First-principles data

formula & space group & observed & method & Δn & real part of the refractive index \\
\hline
LuCuS2 & P3m1 & - & r2SCANh, of the electrons alone, at long wavelengths & 0.045 & 2.633 \\
CdIn$_3$AsSe$_4$ & R3m & - & r2SCAN, of the electrons alone, at long wavelengths & 0.019 & 2.597 \\
CsAgO & I4/mmm & - & r2SCAN, of the electrons alone, at long wavelengths & 0.186 & 1.915 \\
MnInAlS4 & I-4 & - & HSE06, on the structure from r2SCAN, of the electrons alone, at long wavelengths & 0.021 & 2.208 \\
YF$_3$ & P$\bar{3}$c1 & YF3 (Pnma): refractive index = 1.46 (at 2500 nm) & r2SCAN0, of the electrons alone, at long wavelengths & 0.009 & 1.575 \\
Li2Ti3Pd2AuIn3 & I-4m2 & - & HSEsol, of the electrons alone, at long wavelengths & 0.026 & 4.681 \\
CaSi2B2O8 & P-1 & CaSi2B2O8 (danburite): refractive index = 1.63 (at 589 nm, birefringent); CaSi2B2O8 (danburite, Pnma): size of the birefringence = 0.006 (single crystal, at 589 nm) & r2SCAN, of the electrons alone, at long wavelengths & 0.015 & 1.787 \\
KNbO$_3$ & Cc & KNbO3 (Amm2): refractive index = 2.3; KNbO3 (orthorhombic, Amm2): size of the birefringence = 0.1323 (single crystal, at 1064 nm) & r2SCAN, of the electrons alone, at long wavelengths & 0.030 & 2.085 \\
ZnAuSCl & Pmc2$_1$ & - & HSEsol, of the electrons alone, at long wavelengths & 0.187 & 2.043 \\
La$_{14}$Ti$_{12}$O$_{45}$ & P1 & - & r2SCANh, of the electrons alone, at long wavelengths & 0.078 & 2.281 \\
Cd$_3$BeTe$_4$ & I$\bar{4}$2m & - & r2SCAN0, of the electrons alone, at long wavelengths & 0.022 & 2.574 \\
Na2ZnSi3O8 & P21 & - & HSE06, of the electrons alone, at long wavelengths & 0.022 & 1.544 \\
Ba3Nb5O14N & Pc & - & r2SCANh, of the electrons alone, at long wavelengths & 0.073 & 2.227 \\
MgTe & Fm-3m & - & HSE06, of the electrons alone, at long wavelengths & 0.000 & 2.773 \\